crystal & symmetry & method & GBT spin-spiral twist rate [° per nm] \\
\hline
MnFe$_3$In$_4$O$_{12}$ & Pmma, #51 & LDA+U & 225 \\